| Formula | Space group | Functional | Result |
|---|---|---|---|
| TeSe2 | C2/m | PET-MAD-S 1.6+D3(BJ) (machine-learned potential) | cell volume V 330.8 Å³; number of formula units Z 4 |
| lead silver aluminum selenide PbAg2AlSe4 | I222 | DFT (r2SCAN) | cell volume V (Z = 2) 390.9 Å³ |